Simulation summary

Crystal, Space group, Functional, Result
ZnSiSb2, I-42d, r²SCAN+rVV10, heat capacity per unit mass at constant volume and 298 K 0.274 J/g·K
hexagonal yttrium disilicide (YSi2), "P6/mmm, hexagonal", PBEsol, formation enthalpy -0.62 eV/atom